Simulation summary

Task: estimate the r2SCAN result for AsB2P (#8).
Answer: mean distance from P to its 4 nearest neighbours 1.986 Å and mean distance from As to its 4 nearest neighbours 2.050 Å